DFT results

- ordered Na1.5Li0.5SbSe3 (space group C2/m): hybrid DFT (HSE06) calculated E_gap 0.00 eV
- TlBiW2O8 (space group C2/c): DFT (r2SCAN) formation energy from the elements -2.01 eV/atom
- MgVGaO4 (space group Imma): WC mean density of states in a window of roughly ±0.4 eV centred on EF 0.360 states/eV per atom, spin polarisation near the Fermi level 96.48 %, maximum local spin moment 1.758 μB
- Mn5Si3-type Y5Si3, 600 K: DFT (r2SCAN) (remark: metallic, and in good metals electrons carry most of the heat; by r2SCAN, their part is 5.5 W/(m K) at 300 K; the lattice part leaves out scattering by electrons, so may be too high) lattice thermal conductivity κL 1.9 W/m·K, lattice contribution to thermal conductivity in the isotopically pure limit 1.9 W/m·K, lattice thermal conductivity κL for 100 nm grains 1.4 W/m·K, lattice component of thermal diffusivity 1.2 mm²/s, volumetric heat capacity at constant volume 1.65 MJ/(m³ K), mode-heat-capacity-weighted average anharmonic linewidth as a percentage of frequency 3.6
- BaAu2SiS4 (space group I222), hole carriers: r²SCAN + spin-orbit coupling S at carrier concentration 1e+18 cm⁻³ and T = 300 K 426 μV/K, S at carrier concentration 1e+19 cm⁻³ and T = 300 K 232 μV/K, S at carrier concentration 1e+20 cm⁻³ and T = 300 K 77 μV/K
- Ba2Zn(101) slab (space group I4/mmm), outermost layer Ba, subsurface Zn: r²SCAN+rVV10 surface relaxation Δz of the outer Ba atoms (relative to the slab center, outward positive) -0.02 Å
- Ta3Bi2S6 (space group P63/mcm): HSE12 mean density of states in a window of roughly ±0.4 eV centred on EF 0.280 states/eV per atom
- Li(O2)4 (space group R-3m): r²SCAN+rVV10 average partial charge on lithium by Bader partitioning 0.91 e, average partial charge on oxygen by Bader partitioning -0.11 e